Calculated properties

| formula | space group | method | result |
|---|---|---|---|
| NiRhIr₂ | I4̄m2 | HSE06 | volume of the unit cell (8 atoms) 104.2 Å³; volume per atom 13.02 Å³ |
| PdCa₂LiN | P4/mmm | r2SCAN | volume of the unit cell 91.50 Å³; number of formula units Z 1 |
| AlBN2 | P-6m2 | rev-vdW-DF2 | volume of the unit cell (4 atoms) 45.09 Å³; volume per atom 11.27 Å³ |
| FeLiO₃ | R3̄ | MACE-MPA-0+D3(BJ) (machine-learned potential) | volume of the unit cell (hexagonal axes, Z = 6) 292.7 Å³ |
| MoV₂O₈ | Cmm2 | r²SCAN+rVV10 | volume of the unit cell 283.1 Å³; number of atoms in the cell 22; volume per atom 12.87 Å³ |
| Sn₃BaS₄ | Pm | r²SCAN+rVV10 | volume of the unit cell 211.2 Å³; number of formula units Z 1 |
| CsKPdGe2 | P-6m2 | HSE06 | volume of the unit cell (Z = 1) 217.7 Å³ |
| K2NaGeOF5 | I4mm | r2SCAN | volume of the unit cell 275.3 Å³; number of atoms in the cell 20 |
| AlWNbTi | P4mm | PET-MAD-S 1.6 (machine-learned potential) | volume of the unit cell (4 atoms) 65.83 Å³; volume per atom 16.46 Å³ |
| NaCl | - | r2SCAN | volume of the unit cell (Z = 4) 176.2 Å³ |
| MoWNb | Fmm2 | PBEsol | volume of the unit cell 192.9 Å³; number of atoms in the cell 12; volume per atom 16.08 Å³ |
| GaNiSc₂ | P4/mmm | HSE06 | volume of the unit cell 69.13 Å³; number of formula units Z 1 |
| RhPrI | P4/nmm | r²SCAN+D4 | volume of the unit cell (6 atoms) 175.4 Å³ |
| zircon-type VScO₄ | - | AM05 | volume of the unit cell (24 atoms) 282.1 Å³ |
| Hf₂ZnCdN₄ | R3m | r²SCAN+rVV10 | volume of the unit cell (hexagonal axes) 296.2 Å³; number of atoms in the cell 24 |
| Ga₃InSb₄ | Pmm2 | MACE-MPA-0 (machine-learned potential) | volume of the unit cell 250.4 Å³; number of atoms in the cell 8; volume per atom 31.30 Å³ |